Bi2InTl in #123 | PBE | conventional cell volume: 125.0 Å³ | number of formula units Z: 1